ClINbS2 [#2] by r2SCAN+rVV10 → intralayer electron effective mass 0.99 m0, electron DOS mass m_de 1.6 m0, 300 K effective density of conduction-band states N_C 5.1e+19 per cm³, energy difference between the first and second conduction bands 0.57 eV, m_h 3.7 m0, hole effective mass parallel to the layers 3.3 m0